Q: What does r2SCAN give for Ti₃ZnB₄ [Pmmm]?
A: The smallest cell that fits diamond(001) within 2% is 133 Å² and the strain at the best simple match to diamond(001) is 13.7 %.